At the r2SCAN level, ReTiSr₂O₆ (I4/m, #87) shows a unit cell volume of 244.4 Å³ and a number of formula units Z of 2.

According to PET-OMat-S (machine-learned potential), Sn₇Pd₃ (Im3̄m, #229) has a unit cell volume (40 atoms) of 932.4 Å³ and a volume per atom of 23.31 Å³.